cubic ordered In0.75Ga0.25P in #215, substitutional Eu on the In site
functional: r2SCAN with HSE06 band edges
unpaired electrons (charge 0): 6
unpaired electrons (charge -1): 7

orthorhombic Na2Mg2NiH6 in #62, H-site vacancy, site 8d at 0.22 0.48 0.87
functional: r2SCAN with HSE06 band edges
unpaired electrons (charge +1): 0.00
unpaired electrons (charge 0): 1
unpaired electrons (charge -1): 0.00

orthorhombic ordered Mg0.5Zn0.5Se in #33, substitutional Li on the Mg site
functional: r2SCAN+rVV10 with HSE06 band edges
remark: further charges may be stable
unpaired electrons (charge 0): 1
unpaired electrons (charge -1): 0.00

monoclinic LaSb3Te6 in #11, Te-on-Sb antisite defect, site 2e at 0.95 0.25 0.69
functional: r2SCAN+rVV10 with HSE06 band edges
unpaired electrons (charge +1): 0.00
unpaired electrons (charge 0): 1
unpaired electrons (charge -1): 0.00

monoclinic LiSeF5 in #9, substitutional O on the F site, site 4a at 0.33 0.48 0.3
functional: r2SCAN with HSE06 band edges
unpaired electrons (charge +1): 0.00
unpaired electrons (charge 0): 1
unpaired electrons (charge -1): 0.00

orthorhombic Ba3Sb2O in #55, substitutional C on the O site
functional: r2SCAN+rVV10 with HSE06 band edges
remark: further charges may be stable
unpaired electrons (charge -1): 1

monoclinic Ga2Te3 (gallium(III) telluride) in #9, substitutional I on the Te site, site 4a at 0.13 0.42 0.36
functional: r2SCAN+rVV10 with HSE06 band edges
unpaired electrons (charge +1): 0.00
unpaired electrons (charge 0): 1
unpaired electrons (charge -1): 0.00

orthorhombic C4H7ClN2Na2O4S in #74, S-site vacancy
functional: r2SCAN+rVV10 with HSE06 band edges
unpaired electrons (charge +1): 1
unpaired electrons (charge 0): 0.00

monoclinic barium magnesium disilicate, substitutional K on the Ba site
functional: r2SCAN with HSE06 band edges
remark: further charges may be stable
unpaired electrons (charge 0): 1
unpaired electrons (charge -1): 0.00